{"formula": "B4 MgSe", "case": "+2.25% uniaxial strain parallel to [11̄00]", "xc": "PET-OMat-S+D3(BJ) (machine-learned potential)", "lowest optical phonon frequency at Γ (imaginary shown as negative) [cm-1]": 53.40}
{"formula": "L10 VIr", "case": "+1% biaxial strain in (100), no Poisson relaxation", "xc": "HSE06", "lowest optical phonon frequency at Γ (imaginary shown as negative) [cm-1]": 165.9}
{"formula": "LiRuF₆", "sg": "P312", "case": "(112̄0) in-plane biaxial strain of +2%", "xc": "r2SCAN", "lowest optical phonon frequency at Γ (imaginary shown as negative) [cm-1]": 118.8}
{"formula": "C₂₆H₁₇F₂NO₄", "sg": "P1̄", "case": "at a pressure of 6 GPa", "xc": "r2SCAN+D3(BJ)", "lowest optical phonon frequency at Γ (imaginary shown as negative) [cm-1]": 51.10}
{"formula": "Cs₂Li₂TiTe₄", "sg": "C222", "xc": "MACE-MPA-0 (machine-learned potential)", "lowest optical phonon frequency at Γ (imaginary shown as negative) [cm-1]": 28.94}
{"formula": "In₃Al₃NP₅", "sg": "P3m1", "xc": "N12", "lowest optical phonon frequency at Γ (imaginary shown as negative) [cm-1]": 40.19}
{"formula": "Ca₂Cu₂PAs", "sg": "P6̄m2", "xc": "MACE-MPA-0 (machine-learned potential)", "lowest optical phonon frequency at Γ (imaginary shown as negative) [cm-1]": 83.88}
{"formula": "Hg₂Zn₄S₃Se₃", "sg": "P3m1", "xc": "HSE06", "lowest optical phonon frequency at Γ (imaginary shown as negative) [cm-1]": 23.39}
{"formula": "SrZnAl₂O₅", "sg": "C2", "xc": "PBEsol", "lowest optical phonon frequency at Γ (imaginary shown as negative) [cm-1]": 38.80, "average high-frequency dielectric constant": 3.636, "directionally averaged long-wavelength refractive index": 1.907}
{"formula": "Mg₂Y₃Sc", "sg": "P4/mmm", "case": "uniaxial strain ∥ [100]: +3%, transverse dimensions constant", "xc": "r2SCAN", "lowest optical phonon frequency at Γ (imaginary shown as negative) [cm-1]": 73.30}
{"formula": "Ag2Cu", "sg": "I4/mcm", "xc": "r2SCAN", "lowest optical phonon frequency at Γ (imaginary shown as negative) [cm-1]": 54.91}
{"formula": "Ti₃Cu", "sg": "P4/mmm", "xc": "r2SCAN", "lowest optical phonon frequency at Γ (imaginary shown as negative) [cm-1]": 145.1}